Simulation summary

## Al₂RhO₅ in Pnnm, No. 58
DFT (r2SCAN) results
mass per unit volume: 4.16 g/cm^3
energy relative to competing phases: 125 meV per atom
atomisation energy per atom: 5.65 eV atom⁻¹

## V₅Al₂C₃ in R3̄m, No. 166
DFT (r2SCAN) results
average QTAIM charge of V: 1.14 e
average QTAIM charge of Al: -0.26 e
average QTAIM charge of C: -1.72 e